Calculated properties

EuF2 (space group Fm-3m)
functional: LDA
bulk elastic modulus: 90 GPa
experiment: bulk modulus = 64.4 GPa (fluorite, single crystal, 300 K, adiabatic, from single-crystal constants, ultrasonic pulse)

tetragonal ordered MgSn0.5Ge0.5P2 (space group I-4), O at the P position
functional: r²SCAN with HSE06 band edges
(+/0) donor level above the valence band: 0.75 eV
donor ionization energy (+/0): 1.53 eV
acceptor ionization energy (0/-): 1.17 eV
(0/-) acceptor level below the conduction band: 1.11 eV